First-principles data

With PBE+D3, we obtain for sphalerite-type CdSe a cell volume V of 227.1 Å³ and a number of formula units Z of 4.
With r2SCAN+rVV10, we obtain for KYbGeSe4 in No. 4 a cell volume V (Z = 2) of 388.5 Å³ and a volume per atom of 27.75 Å³.
With PET-OMat-S (machine-learned potential), we obtain for SrHfIrAl in No. 216 a cell volume V of 311.4 Å³ and a number of formula units Z of 4.
With r2SCANh, we obtain for Pb2ZrTiO6 in I4mm a cell volume V of 269.8 Å³ and a number of atoms in the cell of 20.
Calculations on PbSn5Se6 in No. 12 with PBEsol yield a cell volume V of 637.6 Å³ and a number of atoms in the cell of 24.
Calculations on BiTeS in C2/m with PET-OMAD-S (machine-learned potential) yield a cell volume V of 359.4 Å³ and a number of formula units Z of 4.
With LDA, we obtain for B1 RbH a cell volume V of 193.4 Å³ and a number of formula units Z of 4.
Calculations on Zn4OS3 in No. 215 with r2SCAN yield a cell volume V (Z = 1) of 138.8 Å³.
Calculations on Mn3Cr2Se6 in R-3 with r2SCAN yield a cell volume V (hexagonal axes, Z = 3) of 663.3 Å³.
Calculations on Ta2Zn3Al3 in Pmmm with PBEsol yield a cell volume V (8 atoms) of 119.7 Å³.
With r2SCAN, we obtain for LiSr2La2RuO8 in No. 44 a cell volume V (Z = 4) of 756.6 Å³.
With r2SCAN+rVV10, we obtain for Y6InAs2Se3 in No. 12 a cell volume V (24 atoms) of 600.0 Å³.
With r2SCAN, we obtain for ordered Sc0.8Al0.2N in No. 166 a cell volume V (hexagonal axes, 30 atoms) of 324.7 Å³.
Calculations on SiSn in No. 164 with LDA yield a cell volume V of 105.4 Å³, a number of formula units Z of 2 and a volume per atom of 26.35 Å³.
Calculations on SrAg2GaSi in No. 107 with PBEsol yield a cell volume V of 203.4 Å³ and a number of atoms in the cell of 10.
With PBEsol+SOC, we obtain for TiRhSn in No. 194 a cell volume V of 98.53 Å³ and a number of formula units Z of 2.
With LDA, we obtain for rock-salt BaTe a cell volume V of 325.0 Å³, a number of atoms in the cell of 8 and a volume per atom of 40.62 Å³.
With r2SCAN0, we obtain for Sr3Al2Si3O12 in Ia-3d a cell volume V of 1766 Å³ and a number of formula units Z of 8.
With PET-OMAD-S (machine-learned potential), we obtain for In2GaAlAs4 in Cm a cell volume V of 406.1 Å³ and a number of formula units Z of 2.
Calculations on NaBP2O7 in No. 13 with r2SCAN+rVV10 yield a cell volume V (22 atoms) of 296.6 Å³.
Calculations on Co2SiO4 in No. 62 with r2SCAN+U yield a cell volume V of 297.1 Å³ and a number of formula units Z of 4.
Calculations on HfV5 in No. 10 with SOGGA yield a cell volume V of 85.69 Å³ and a number of atoms in the cell of 6.
Calculations on PtIr3Ge2Si2 in No. 6 with PW91 yield a cell volume V of 125.1 Å³ and a number of atoms in the cell of 8.
With r2SCAN, we obtain for cubic CsSnBr3 a cell volume V (5 atoms) of 199.4 Å³.
With r2SCAN, we obtain for Li6Bi2O7 in No. 14 a cell volume V of 347.7 Å³, a number of formula units Z of 2 and a volume per atom of 11.59 Å³.
With r2SCAN+D3(BJ)-ATM, we obtain for CuGa3P2S2 in P-4m2 a cell volume V of 153.8 Å³ and a number of atoms in the cell of 8.
With r2SCAN, we obtain for CrF3 in No. 167 a cell volume V (hexagonal axes) of 280.6 Å³ and a number of atoms in the cell of 24.
Calculations on LiGeP in No. 160 with B1WC yield a cell volume V (hexagonal axes, 9 atoms) of 202.7 Å³.
With PET-OMat-S (machine-learned potential), we obtain for hexagonal InGaO3 in No. 194 a cell volume V of 120.1 Å³ and a number of formula units Z of 2.
With rVV10, we obtain for ordered In0.5Ga0.5Te in No. 156 a cell volume V of 274.1 Å³ and a number of atoms in the cell of 8.
With optB88-vdW, we obtain for 2H-TaTe2 a cell volume V of 167.9 Å³ and a number of atoms in the cell of 6.
With MACE-MPA-0 (machine-learned potential), we obtain for Na3CuBr4 in No. 215 a cell volume V of 261.4 Å³ and a number of formula units Z of 1.